{"compound": "Ag2HgSiO4", "space_group": "Fmm2, #42", "method": "HSE06 hybrid DFT", "optical permittivity ε_opt": 4.10, "refraction index": 2.03, "n_max − n_min": 0.084, "reflectance R (hν < E_g)": 0.115, "electronic polarizability α_e [Å³ per formula unit]": 13.9}
{"compound": "Mo2RhPt", "space_group": "Pmmm", "method": "DFT (PBEsol)", "lowest optical-branch frequency at the BZ center (negative for an imaginary mode) [cm-1]": 116.5}
{"compound": "Ra2RhNbO6", "space_group": "Fm-3m, #225", "method": "r2SCAN meta-GGA", "ΔE(VB1–VB2) [eV]": 0.00}
{"compound": "Na2S2O6·2H2O", "space_group": "Pnma", "method": "HSE06 hybrid DFT", "theoretical band gap [eV]": 7.34}